DFT results

formula	symmetry	theory	volume of the unit cell [Å³]	number of formula units Z	volume per atom [Å³]
Na5LaW4O16	I41/a	DFT-r2SCAN	1511	4	14.53